Simulation summary

With hybrid DFT (HSE06), we obtain for RaO in Fm3̄m a volume of the conventional unit cell (8 atoms) of 186.5 Å³.

With DFT (LDA), we obtain for Ni₂P in I4/mcm a volume of the conventional unit cell (12 atoms) of 130.6 Å³.

Calculations on BaIn₄Sb₂ in C2/m with N12 (remark: doubtful: it relaxed to a cell whose proportions differ from the given one's by over 8%) yield a volume of the conventional unit cell (Z = 2) of 415.5 Å³.

With DFT (r2SCAN), we obtain for Hf₄CoNi₃Ge₄ in I4̄2m a volume of the conventional unit cell of 365.8 Å³ and a number of atoms in the cell of 24.

Calculations on HfTeF₂ in R3m with PET-MAD-S 1.6 (machine-learned potential) yield a volume of the conventional unit cell (hexagonal axes) of 196.1 Å³, a number of formula units Z of 3 and a volume per atom of 16.34 Å³.

Calculations on NaEuZnO₃ in P6₃mc with DFT (r2SCAN) yield a volume of the conventional unit cell of 163.9 Å³, a number of formula units Z of 2 and a volume per atom of 13.66 Å³.

With DFT (r2SCAN), we obtain for L12-ordered NiPt₃ a volume of the conventional unit cell (Z = 1) of 57.12 Å³.

Calculations on Ta₁₀Mo₇S₂ in I4/mmm with r2SCAN+rVV10 yield a volume of the conventional unit cell of 630.0 Å³, a number of atoms in the cell of 38 and a volume per atom of 16.58 Å³.

With MACE-MPA-0 (machine-learned potential), we obtain for LaNiBN in P4/nmm a volume of the conventional unit cell (8 atoms) of 105.5 Å³ and a volume per atom of 13.19 Å³.

With DFT-PBEsol, we obtain for SrFeRhP₂ in I4̄m2 a volume of the conventional unit cell (10 atoms) of 169.8 Å³.

With DFT (LDA), we obtain for NbGa₃ in I4/mmm a volume of the conventional unit cell of 120.7 Å³ and a number of atoms in the cell of 8.

With HSE06+D3, we obtain for LiCu₂SbS₄ in I4̄ a volume of the conventional unit cell of 305.8 Å³ and a number of formula units Z of 2.

Calculations on InV₇O₁₈ in P1 with r2SCAN+U yield a volume of the conventional unit cell (Z = 1) of 529.4 Å³.

Calculations on AuBiO₂ in P6₃/mmc with MACE-MPA-0 (machine-learned potential) yield a volume of the conventional unit cell of 149.8 Å³ and a number of atoms in the cell of 8.

Calculations on V8CrFe3 in C2/m with MACE-MPA-0 (machine-learned potential) yield a volume of the conventional unit cell of 301.4 Å³, a number of formula units Z of 2 and a volume per atom of 12.56 Å³.

With MACE-MPA-0 (machine-learned potential), we obtain for TiMoCo₆ in P6̄m2 a volume of the conventional unit cell of 93.16 Å³ and a number of formula units Z of 1.